Q: What does r2SCAN with HSE06 band edges give for a F-on-O substitution in Ba2Mg(BO3)2 (R-3m) (in the growth environment that most promotes this defect)?
A: The defect formation energy at the valence band maximum (q = +1) is -2.13 eV, the defect formation energy at the valence band maximum (q = 0) is 2.55 eV and the defect formation energy at the valence band maximum (q = -1) is 6.17 eV.